DFT results

formula & space group & functional & density of states at the Fermi level [per eV per atom] \\
\hline
Cs3Ag2PdCl9 & P-3m1 & r²SCAN+rVV10 & 0.18 \\
Hf$_{6}$NS & R-3 & DFT-r2SCAN & 0.37 \\
Pd$_{3}$Ge & Cmcm & DFT-r2SCAN & 0.46 \\
MoCrNi14 & P4/mmm & DFT-r2SCAN & 1.17 \\
Pd6GaGe & P4/mmm & DFT-r2SCAN & 0.72 \\
HfRhPt$_{4}$ & C2/m & DFT-r2SCAN & 0.73 \\
SrPdAl$_{4}$ & Pmma & DFT-r2SCAN & 0.28 \\
cubic germanium(II) sulfide & Fm-3m & DFT-r2SCAN & 0.003 \\
YScNi2Si4 & Amm2 & DFT-r2SCAN & 0.35 \\
ZrFe3Ge2 & P63/mmc & DFT-r2SCAN & 0.58 \\
CaRhSi$_{4}$ & C2/m & DFT-r2SCAN & 0.30 \\
Ca$_{3}$AgAl$_{3}$Si$_{2}$ & P-62m & DFT-r2SCAN & 0.19 \\